With r2SCAN+D4, we obtain for bromine trifluoride [#19] a conventional cell volume (16 atoms) of 269.0 Å³.

Calculations on InRu3Y4 [#123] with DFT-r2SCAN yield a unit-cell volume (8 atoms) of 169.5 Å³.

With SevenNet-0 (machine-learned potential), we obtain for GaSc2Y3N6 [#8] a unit cell volume of 313.2 Å³ and a number of formula units Z of 2.

With r2SCAN+U+rVV10, we obtain for MoRb2OCl5 [#107] a unit cell volume (Z = 2) of 470.9 Å³.

With DFT-r2SCAN, we obtain for CuAu-ordered GaAlN2 a volume of the conventional unit cell of 43.64 Å³ and a number of formula units Z of 1.

With r2SCAN+rVV10, we obtain for lithium tetrahydroborate [#9] a volume of the unit cell of 193.0 Å³ and a number of formula units Z of 4.

With r2SCAN+rVV10, we obtain for ordered MnTe1.5Se0.5 [#6] a cell volume (6 atoms) of 149.5 Å³.

With DFT-PBEsol, we obtain for GeSi5C6 [P31m] a cell volume V (12 atoms) of 127.0 Å³.

With DFT-r2SCAN, we obtain for Ga4P3As [P3m1] a volume of the unit cell of 166.8 Å³ and a number of formula units Z of 1.

Calculations on HfZrCuIn [P4mm] with DFT-r2SCAN yield a cell volume of 76.80 Å³ and a number of atoms in the cell of 4.

With DFT-r2SCAN, we obtain for CaHe2HfF6 [#225] a conventional cell volume of 616.7 Å³ and a number of atoms in the cell of 40.

Calculations on CoYC [#131] with DFT-r2SCAN yield a volume of the unit cell of 91.28 Å³ and a number of atoms in the cell of 6.

With r2SCAN+U, we obtain for LiFe(O2)2 [P42/n] a unit cell volume (Z = 2) of 162.0 Å³.

Calculations on RuAl2 [I4/mmm] with DFT (LDA) yield a volume of the conventional unit cell (6 atoms) of 80.22 Å³.

With DFT-HSE06, we obtain for Ba4Na4Se3SF4 [I4mm] a conventional cell volume (Z = 2) of 764.9 Å³.

With DFT-r2SCAN, we obtain for MnLiN [#129] a cell volume of 61.02 Å³ and a number of atoms in the cell of 6.

With DFT-r2SCAN, we obtain for Pb2AlZr5 [#140] a unit-cell volume of 715.2 Å³ and a number of formula units Z of 4.

Calculations on Bi2ZnAlCu12 [#187] with DFT-r2SCAN yield a unit-cell volume of 222.6 Å³, a number of formula units Z of 1 and a volume per atom of 13.91 Å³.

With DFT-HSE06, we obtain for SrAgAl6 [P4/mmm] a unit cell volume (Z = 1) of 166.5 Å³ and a volume per atom of 20.81 Å³.

With revPBE, we obtain for MoBi2O6 [#14] (remark: it relaxed far from the starting structure) a cell volume (Z = 16) of 2788 Å³ and a volume per atom of 19.36 Å³.

With vdW-DF, we obtain for Cu2Nb [#139] a cell volume V of 88.43 Å³, a number of formula units Z of 2 and a volume per atom of 14.74 Å³.

With DFT-r2SCAN, we obtain for B2 CdSm a cell volume V of 58.34 Å³ and a number of formula units Z of 1.

Calculations on Mo3TiCN3 [#156] with DFT-PBEsol yield a unit-cell volume of 78.65 Å³ and a number of formula units Z of 1.

With DFT-r2SCAN, we obtain for PuPa2Ba3N6 [#12] a unit cell volume of 438.7 Å³ and a number of atoms in the cell of 24.